First-principles data

According to r2SCAN, amorphous Hf79Zr14Ta7 oxide (remark: a learned potential made the glass) has a static dielectric constant of 19.612.
At the r2SCAN level, SiC0.328N0.164 glass (mass density 2.581 g cm⁻³) (remark: a learned potential made the glass) shows a static dielectric constant of 15.709.